DFT results

InGa3As4 (space group P3m1); DFT (r2SCAN); cell volume: 193.4 Å³; number of atoms in the cell: 8
HgIn2SeS3 (space group Ima2); r2SCAN+rVV10; unit cell volume (Z = 4): 668.9 Å³
3C-aluminum nitride; optB88-vdW; cell volume: 86.04 Å³; number of formula units Z: 4; volume per atom: 10.75 Å³
CrBrCl2 (space group C2/m); r2SCAN+rVV10; unit cell volume: 377.8 Å³; number of formula units Z: 4
Li2Mg2TlGaO6 (space group C2); DFT-PBEsol; volume of the conventional unit cell: 238.3 Å³; number of formula units Z: 2
MnSeO4 (manganese selenate) (space group Pnma); PBE+U; unit cell volume (24 atoms): 342.0 Å³
zinc-blende cadmium telluride (space group F-43m); SevenNet-l3i5 (machine-learned potential); volume of the conventional unit cell (8 atoms): 290.9 Å³
Ca3LaN3 (space group P63/mmc); DFT (r2SCAN); volume of the conventional unit cell (14 atoms): 262.4 Å³; volume per atom: 18.74 Å³